First-principles data

[r²SCAN] Hf3TiNi2 in Fd-3m: Fermi velocity = 2.22 10⁵ m/s